Simulation summary

At the r²SCAN + spin-orbit coupling level, LaAsTe (space group Pnma) (remark: The undoped crystal's own electrons and holes change the coefficient by 10 μV/K or more up to 10¹⁸ per cm³ at 300 K, up to 10¹⁹ at 600 K and up to 10²⁰ at 900 K, and the second set's often at heavier doping and lower temperature too. Those values hang on the gap, and on giving electrons and holes the same relaxation time. r2SCAN usually makes a gap too narrow. HSE06 gives these bands a gap of 0.39 eV) shows an undoped c-axis Seebeck coefficient at 300 K of -272 μV/K, an undoped c-axis Seebeck coefficient at 600 K of -109 μV/K and an undoped c-axis Seebeck coefficient at 900 K of -37 μV/K.